Calculated properties

Electron carriers in Nb₂Sr₂O₇ in Cmc2₁, No. 36 was studied in r2SCAN with spin–orbit coupling, where its maximum power factor per unit relaxation time (PF/τ) for Seebeck magnitudes ≥ 100 μV/K at room temperature equals 4.8 ×10¹⁰ W/(m K² s). InTlFr₂I₃Br in Pm, No. 6 was studied in mTASK, where its calculated band gap equals 4.31 eV. Mo₅Ta₃ in Im3̄m, No. 229 was studied in r2SCAN, where its NN Mo–Mo separation equals 2.77 angstrom and its first-neighbor distance r(Ta–Mo) equals 2.77 angstrom. TaHfN in P4/nmm, No. 129 was studied in the Boltzmann equation for a metal (on r2SCAN's electron-phonon coupling, with PBEsol's spin-orbit correction), where its electron MFP at room temperature (r²SCAN, incl. SOC correction if any) equals 5.1 nm, its phonon-limited electrical resistivity at room temperature (r2SCAN, including any spin-orbit correction) equals 29.37 μΩ-cm, its electrical resistivity of a square nanowire 8 nm wide at room temperature (r2SCAN, with any SOC correction) equals 44.1 μΩ-cm, its Drude momentum relaxation time of electrons at room temperature in r2SCAN, with any spin-orbit coupling correction included equals 7.2 fs, its resistivity anisotropy ρ_max/ρ_min (r2SCAN, with any spin-orbit correction) equals 1.27 and its electrical resistivity due to phonon scattering at room temperature in the direction of highest conductivity (r²SCAN plus any spin-orbit coupling correction) equals 27.28 μΩ-cm. Within r2SCAN, Ta4FePt in P4/mcc is found to have a magnetic transition temperature (MFA) of 396 K, a Curie–Weiss temperature of 396 K and a bandwidth of the spin-wave dispersion of 475 meV. TiTaCrIr in F-43m was studied in r2SCAN, where its lightness (L*) equals 83, its color coordinate a* equals 2, its b* (CIELAB color) equals 1 and its metric chroma C*_ab equals 2. Within r2SCAN+rVV10, the cubic SrPd₂(111)/α-Al(111) interface is found to have a work of separation W_sep of 2.25 J m⁻², a shortest film–substrate distance of 2.49 angstrom and a V_CPD of -1.26 eV. Within r2SCAN, Al₂BeS₄ in I4̄2m, No. 121 (at a temperature of 600 K) is found to have a frequency ω at which the normalized cumulative κ_L reaches 50% of 79 1/cm and a frequency ω at which the normalized cumulative κ_L reaches 90% of 177 1/cm. Within r2SCAN, MnCaBaS₃ in Cmcm, No. 63 is found to have an average on-site plus induced spin moment μ_s per Mn of 4.9 μB. Antisite In on the Zn sublattice in In₂Zn₃Se₆ in R3, No. 146 (at the allowed chemical potentials that minimize its formation energy) was studied in r2SCAN+rVV10 with HSE06 band edges, where its midgap formation energy equals -0.22 eV. monoclinic Pt₃Si was studied in r2SCAN, where its phonon cutoff energy equals 51 meV. Holes in cubic La₂O₃ in Ia3̄, No. 206 was studied in r2SCAN with spin–orbit coupling, where its thermopower at 900 K for a doping level of 1e+18 cm⁻³ equals 809 μV K⁻¹, its thermopower at 900 K for a doping level of 1e+19 cm⁻³ equals 611 μV K⁻¹, its thermopower at 900 K for a doping level of 1e+20 cm⁻³ equals 413 μV K⁻¹ and its thermopower at 900 K for a doping level of 1e+21 cm⁻³ equals 223 μV K⁻¹. SrNa₅Br₇ in Cmcm, No. 63 was studied in r2SCAN+rVV10, where its ΔH_f equals -1.94 eV per atom. Sn₃CoMn₂ in Cmmm, No. 65 was studied in r2SCAN, where its crystal density equals 7.54 g/cm^3, its energy above the convex hull of competing phases equals 78 meV atom⁻¹, its E_coh per atom equals 3.53 eV per atom and its total DOS at the Fermi energy equals 0.61 per eV per atom. ordered YGa₁.₅Al₁.₅ in Pmmm, No. 47 was studied in r2SCAN, where its real part of the dielectric function at 633 nm equals -0.64 and its imaginary part of the dielectric function at 633 nm equals 44. Within r2SCAN+rVV10, GaInZnTe₂S₂ in P1, No. 1 is found to have a calculated band gap of 1.67 eV. Within r2SCAN+rVV10 with HSE06 band edges, Ge vacancy in Sr2Ge2Se5 in P21/c (site 4e at 0.49 0.02 0.69) (remark: further charges may be stable) is found to have a 300 K emission peak width (FWHM) for capture of a VBM hole by the +1 charge state of 0.41 eV. Within SevenNet-l3i5 (machine-learned potential), Cd2SnSiSb4 in I-4 is found to have a volume of 34.0 Å³/atom. MgSeO₄ in I4̄, No. 82 was studied in PBEsol, where its lowest ω_opt(Γ) (< 0 if imaginary) equals 97.33 1/cm, its mean clamped-ion dielectric constant equals 2.209, its n_avg (long-wavelength limit, mean over directions) equals 1.486 and its optical anisotropy Δn (n_e − n_o) equals 0.007. Within r2SCAN+rVV10, PdGeTe₄ in P2/m, No. 10 is found to have a lightness (L*) of 92, a color coordinate a* of -1, a b* (CIELAB color) of 3 and a metric chroma C*_ab of 3. Within r2SCAN+rVV10, Mg₂Ca₃As₂Te₂ in R3̄m, No. 166 is found to have a crystal density of 3.93 g/cm^3, an energy above the convex hull of competing phases of 5 meV atom⁻¹ and an E_coh per atom of 3.86 eV per atom. YPmNa₂F₈ in I4̄m2, No. 119 was studied in r2SCAN, where its volume equals 13.5 Å³/atom. Na2AuBi in Cmcm was studied in r2SCAN, where its ΔH_f equals -0.46 eV per atom. Within HSE06, Al₇YN₈ in Cm, No. 8 is found to have a calculated band gap of 4.53 eV.